Simulation summary

crystal; symmetry; system; functional; energy of substitution [eV]
Ba1 Ca1 O8 Ru2; P-1, no. 2; chlorine substitutional on oxygen (Cl_O) (4-fold site), site fraction 1/24; SevenNet-0 (machine-learned potential); 0.41